First-principles data

Q: What does MACE-MPA-0 (machine-learned potential) give for NiGa (Cmcm)?
A: The lowest zone-centre optic mode frequency (negative when imaginary) is 53.12 cm⁻¹.

Task: estimate the r2SCAN+SOC result for FeCo3 (P4/mmm).
Answer: magnetization due to electron spin 2.17 T

Task: estimate the PET-OMat-S (machine-learned potential) result for Hf2RuRh (Fm-3m).
Answer: E_f -0.81 eV atom⁻¹

Task: estimate the r2SCAN shifted to the HSE06 gap result for KGeON (Pca21).
Answer: refractive index n (λ → ∞) 1.81, ion-clamped dielectric constant 3.29, optical constant n at 589 nm 1.84, birefringence in the long-wavelength limit 0.021, Δn at 589 nm 0.022 and Abbe number 38

Q: What does optB88-vdW give for PdGe (P213)?
A: The lowest zone-centre optic mode frequency (negative when imaginary) is 58.93 cm⁻¹.

Task: estimate the r2SCAN+rVV10 result for a Nb (110) coating on YOF (0001).
Answer: film–substrate separation 2.32 Å

Q: What does r2SCAN+U give for Ruddlesden-Popper Sr3Fe2O6 (I4/mmm) (at 300 K)?
A: The κL is 5.1 W/(m K), the κL (isotopically pure) is 5.1 W/(m K), the κL at 100 nm grain size is 3.8 W/(m K), the lattice component of thermal diffusivity is 2.1 mm²/s, the constant-volume heat capacity is 2.49 MJ/(m³ K) and the Cv-weighted anharmonic phonon linewidth as % of frequency is 2.8.

Q: What does HSE06 give for TiNbP2 (R3m)?
A: The E_f is -1.14 eV atom⁻¹.

Task: estimate the r2SCAN+U result for NaV(AsO4)(CO3) (P21).
Answer: magnetic moment 0.09 μB/atom

Task: estimate the r2SCAN+U result for Lu3Bi5O12 (P212121).
Answer: E_f -2.29 eV atom⁻¹

Task: estimate the r2SCAN+rVV10 result for the tetragonal HfO2 (101)/orthorhombic LaOS (110) interface.
Answer: separation work 0.849 J/m^2, d_min (film–substrate) 2.44 Å and interface dipole potential 0.611 eV

Task: estimate the r2SCAN with HSE06's shift result for non-crystalline Ge0.25Si0.13Te0.52Se0.1 (remark: a learned potential made the glass).
Answer: index of refraction (n) for 1550 nm light 3.603

Q: What does r²SCAN give for Mg2MoIr5B2 (P4/mbm)?
A: The average partial charge on magnesium by Bader partitioning is 1.67 e, the average partial charge on molybdenum by Bader partitioning is 0.94 e, the average partial charge on iridium by Bader partitioning is -0.91 e and the average partial charge on boron by Bader partitioning is 0.13 e.

Task: estimate the GW (G0W0 from HSE06) result for AlBN2 (P3m1).
Answer: calculated minimum direct energy gap 7.260 eV

Task: estimate the r2SCAN+rVV10 result for K3La2AcS6 (C2/m).
Answer: calculated E_gap 3.02 eV

Q: What does r²SCAN give for La4CuAu3 (Pmm2)?
A: The interband ε2 at 0.5 eV is 78, the interband ε2 at 0.75 eV is 48, the interband ε2 at 1 eV is 35, the interband ε2 at 1.25 eV is 29, the interband ε2 at 1.5 eV is 20 and the interband ε2 at 2 eV is 11.